First-principles data

[HSE06 with spin-orbit coupling, on the junction's k-mesh] ordered CaSn0.5Ge0.5N2 in #31: computed band gap of the junction material with spin-orbit coupling = 2.10 eV